{"compound": "monoclinic BaAgScSe3", "space_group": "P21/m", "method": "r²SCAN+rVV10", "mean phonon frequency (Ag) [cm-1]": 91, "mean phonon frequency (Ba) [cm-1]": 85, "mean phonon frequency (Sc) [cm-1]": 187, "mean phonon frequency (Se) [cm-1]": 135}